DFT results

trigonal CNSn2Ti4 [P-3m1]
functional: r2SCAN
energy above hull (E_hull): 5 meV/atom
atomization energy per atom: 5.69 eV atom⁻¹
density of states at the Fermi level: 0.58 per eV per atom
bare linear specific-heat coefficient γb: 10.88 mJ/(mol K²)
crystallographic density Dx: 6.44 g/cm3
ΔEf with SOC: -0.980 eV atom⁻¹

hexagonal Ba3In3PdSn2 [P-62m]
functional: r2SCAN
energy above hull (E_hull): 103 meV/atom
atomization energy per atom: 3.29 eV atom⁻¹
density of states at the Fermi level: 0.57 per eV per atom
bare linear specific-heat coefficient γb: 12.06 mJ/(mol K²)
crystallographic density Dx: 6.49 g/cm3
ΔEf with SOC: -0.631 eV atom⁻¹